Within r²SCAN+rVV10, Na2UPu2S6 in C2/m is found to have a nearest neighbours (U–S) of 2.71 Å, a nearest neighbours (Pu–S) of 2.78 Å and a nearest neighbours (Na–S) of 2.91 Å. rhombohedral CdZnSeS in R3m was studied in r²SCAN, where its magnetic moment equals 0.0 μB per atom. tetragonal Cs₄TlCl₅ in I4 (-1.2% [100] uniaxial strain) was studied in r²SCAN, where its lowest optical phonon at the zone centre (negative if imaginary) equals 31.89 cm⁻¹, its mean electronic relative permittivity equals 2.567 and its long-wavelength refractive index (mean over directions) equals 1.602. HfMo₂ deposited on AlGaSb₂(001) was studied in r²SCAN with HSE06 band edges (remark: this method failed its lab check), where its electron barrier equals 0.42 eV and its hole barrier equals 0.43 eV.